r2SCAN run on tetragonal ScZrRuRh [P4mm] finished: resistivity times mean free path along worst axis = 33.1 ×10⁻¹⁶ Ω m²
r2SCAN run on Ta3Ga [Cmcm] finished: resistivity times mean free path along worst axis = 29.3 ×10⁻¹⁶ Ω m²